compound & space group & theory & magnetic anisotropy constant [MJ/m³] & magnetic anisotropy energy [meV per magnetic atom] & magnetic anisotropy field [T] & magnetic hardness parameter & bound on the energy product [kJ/m³] & spin magnetisation [T] \\
\hline
LaCrSi3 & P63/mmc & r2SCAN+SOC & 0.21 & 0.12 & 2.3 & 2.21 & 11 & 0.23 \\